compound, symmetry, method, colour CIELAB (L*), colour CIELAB (a*), colour CIELAB (b*), colour CIELAB (C*)
PdF4, Cmce, r2SCAN+rVV10, 50, -2, 2, 3